Computed values

Calculations on SrLaAg4 in Immm with r2SCAN meta-GGA yield an absorption of a small sphere in water (400 to 700 nm) of 36 μm²/μm³ and an absorption of a small sphere in water (700 to 1350 nm) of 6.0 μm²/μm³.

Calculations on Sc6RhAu5 in Cmmm with r2SCAN meta-GGA yield an absorption of a small sphere in water (400 to 700 nm) of 26 μm²/μm³ and an absorption of a small sphere in water (700 to 1350 nm) of 8.0 μm²/μm³.

Calculations on magnesium cobalt germanide (MgCoGe) in P4/nmm with r2SCAN meta-GGA yield an absorption of a small sphere in water (400 to 700 nm) of 18 μm²/μm³ and an absorption of a small sphere in water (700 to 1350 nm) of 7.3 μm²/μm³.

With r2SCAN meta-GGA, we obtain for barium iridium phosphide (BaIr$_2$P$_2$) in C2/c an absorption of a small sphere in water (400 to 700 nm) of 16 μm²/μm³ and an absorption of a small sphere in water (700 to 1350 nm) of 5.1 μm²/μm³.

With r2SCAN meta-GGA, we obtain for RhPdZnAl in P4mm an absorption of a small sphere in water (400 to 700 nm) of 22 μm²/μm³ and an absorption of a small sphere in water (700 to 1350 nm) of 7.0 μm²/μm³.

With r2SCAN meta-GGA, we obtain for the Pd-Au-Zn compound Pd$_4$Au$_4$Zn in I4/mmm an absorption of a small sphere in water (400 to 700 nm) of 20 μm²/μm³ and an absorption of a small sphere in water (700 to 1350 nm) of 5.3 μm²/μm³.

With r2SCAN meta-GGA, we obtain for indium niobium sulfide (InNbS$_2$) in P$\bar{6}$m2 an absorption of a small sphere in water (400 to 700 nm) of 14 μm²/μm³ and an absorption of a small sphere in water (700 to 1350 nm) of 8.9 μm²/μm³.

With r2SCAN meta-GGA, we obtain for tantalum vanadium carbide (TaV$_5$C$_4$) in C2/m an absorption of a small sphere in water (400 to 700 nm) of 13 μm²/μm³ and an absorption of a small sphere in water (700 to 1350 nm) of 4.6 μm²/μm³.

Calculations on the Pd-Pt-Cu compound PdPt$_9$Cu$_2$ in P4/mmm with r2SCAN meta-GGA yield an absorption of a small sphere in water (400 to 700 nm) of 13 μm²/μm³ and an absorption of a small sphere in water (700 to 1350 nm) of 2.1 μm²/μm³.

With r2SCAN meta-GGA, we obtain for the Sc-Pd-Sn compound ScPdSn in P$\bar{6}$2c an absorption of a small sphere in water (400 to 700 nm) of 13 μm²/μm³ and an absorption of a small sphere in water (700 to 1350 nm) of 3.8 μm²/μm³.

With r2SCAN meta-GGA, we obtain for the Y-Sc-Au compound YScAu in P$\bar{6}$2m an absorption of a small sphere in water (400 to 700 nm) of 21 μm²/μm³ and an absorption of a small sphere in water (700 to 1350 nm) of 5.9 μm²/μm³.

Calculations on the La-Mg-Ni compound La$_4$Mg$_3$Ni$_2$ in P2/m with r2SCAN meta-GGA yield an absorption of a small sphere in water (400 to 700 nm) of 22 μm²/μm³ and an absorption of a small sphere in water (700 to 1350 nm) of 5.6 μm²/μm³.

Calculations on the Ni-Pd-Au compound Ni$_2$Pd$_3$Au in P4/mmm with r2SCAN meta-GGA yield an absorption of a small sphere in water (400 to 700 nm) of 17 μm²/μm³ and an absorption of a small sphere in water (700 to 1350 nm) of 3.8 μm²/μm³.

Calculations on the Ta-Nb-Rh compound Ta$_2$NbRh$_3$ in P4/mmm with r2SCAN meta-GGA yield an absorption of a small sphere in water (400 to 700 nm) of 10 μm²/μm³ and an absorption of a small sphere in water (700 to 1350 nm) of 5.8 μm²/μm³.

With r2SCAN meta-GGA, we obtain for SbSiZr in P4/nmm an absorption of a small sphere in water (400 to 700 nm) of 8.7 μm²/μm³ and an absorption of a small sphere in water (700 to 1350 nm) of 5.8 μm²/μm³.

With r2SCAN meta-GGA, we obtain for strontium palladium gallium silicide (Sr$_2$Pd$_6$GaSi) in C2/m an absorption of a small sphere in water (400 to 700 nm) of 18 μm²/μm³ and an absorption of a small sphere in water (700 to 1350 nm) of 7.7 μm²/μm³.

Calculations on GeNi$_2$Si in Pmn2$_1$ with r2SCAN meta-GGA yield an absorption of a small sphere in water (400 to 700 nm) of 14 μm²/μm³ and an absorption of a small sphere in water (700 to 1350 nm) of 6.4 μm²/μm³.

Calculations on the Pt-Cu-Au compound PtCuAu in Cmcm with r2SCAN meta-GGA yield an absorption of a small sphere in water (400 to 700 nm) of 20 μm²/μm³ and an absorption of a small sphere in water (700 to 1350 nm) of 4.4 μm²/μm³.

Calculations on lanthanum platinum gallium antimonide (La$_2$Pt$_4$GaSb$_3$) in P$\bar{4}$m2 with r2SCAN meta-GGA yield an absorption of a small sphere in water (400 to 700 nm) of 17 μm²/μm³ and an absorption of a small sphere in water (700 to 1350 nm) of 8.1 μm²/μm³.

With r2SCAN meta-GGA, we obtain for barium bismuth magnesium oxide (Ba$_2$BiMgO$_6$) in Fm$\bar{3}$m an absorption of a small sphere in water (400 to 700 nm) of 2.8 μm²/μm³ and an absorption of a small sphere in water (700 to 1350 nm) of 11 μm²/μm³.

Calculations on the Ti-Ta-Nb compound Ti$_6$TaNb$_2$ in Ibam with r2SCAN meta-GGA yield an absorption of a small sphere in water (400 to 700 nm) of 11 μm²/μm³ and an absorption of a small sphere in water (700 to 1350 nm) of 3.5 μm²/μm³.

Calculations on the Er-Rh-Ga compound ErRhGa in Pnma with r2SCAN meta-GGA yield an absorption of a small sphere in water (400 to 700 nm) of 16 μm²/μm³ and an absorption of a small sphere in water (700 to 1350 nm) of 5.0 μm²/μm³.

With r2SCAN meta-GGA, we obtain for the Mg-Zn-In compound Mg$_4$Zn$_2$In in R$\bar{3}$m an absorption of a small sphere in water (400 to 700 nm) of 7.9 μm²/μm³ and an absorption of a small sphere in water (700 to 1350 nm) of 2.3 μm²/μm³.

With r2SCAN meta-GGA, we obtain for cubic perovskite CaH$_3$Pd an absorption of a small sphere in water (400 to 700 nm) of 47 μm²/μm³ and an absorption of a small sphere in water (700 to 1350 nm) of 5.7 μm²/μm³.

With r2SCAN meta-GGA, we obtain for titanium tantalum tin carbide (TiTaSnC) in P$\bar{6}$m2 an absorption of a small sphere in water (400 to 700 nm) of 14 μm²/μm³ and an absorption of a small sphere in water (700 to 1350 nm) of 6.4 μm²/μm³.

With r2SCAN meta-GGA, we obtain for AsCSe$_2$Y$_4$ in P2/m an absorption of a small sphere in water (400 to 700 nm) of 11 μm²/μm³ and an absorption of a small sphere in water (700 to 1350 nm) of 12 μm²/μm³.

Calculations on scandium nitride (Sc$_2$N) in P6$_3$mc with r2SCAN meta-GGA yield an absorption of a small sphere in water (400 to 700 nm) of 24 μm²/μm³ and an absorption of a small sphere in water (700 to 1350 nm) of 9.0 μm²/μm³.

With r2SCAN+rVV10, we obtain for Br$_2$Se in Fd$\bar{3}$m an absorption of a small sphere in water (400 to 700 nm) of 27 μm²/μm³ and an absorption of a small sphere in water (700 to 1350 nm) of 4.6 μm²/μm³.

Calculations on the Ba-Zn-Sn compound BaZn$_2$Sn$_2$ in I4/mmm with r2SCAN meta-GGA yield an absorption of a small sphere in water (400 to 700 nm) of 14 μm²/μm³ and an absorption of a small sphere in water (700 to 1350 nm) of 4.1 μm²/μm³.

With r2SCAN meta-GGA, we obtain for CaRu2Al2B in P4/mmm an absorption of a small sphere in water (400 to 700 nm) of 17 μm²/μm³ and an absorption of a small sphere in water (700 to 1350 nm) of 9.9 μm²/μm³.

With r2SCAN meta-GGA, we obtain for the Ho-Au-Sn compound Ho$_2$Au$_2$Sn in P4$_2$/mnm an absorption of a small sphere in water (400 to 700 nm) of 16 μm²/μm³ and an absorption of a small sphere in water (700 to 1350 nm) of 4.0 μm²/μm³.

With r2SCAN meta-GGA, we obtain for the La-Ru-In compound La$_5$Ru$_3$In$_2$ in I2$_1$3 an absorption of a small sphere in water (400 to 700 nm) of 12 μm²/μm³ and an absorption of a small sphere in water (700 to 1350 nm) of 4.5 μm²/μm³.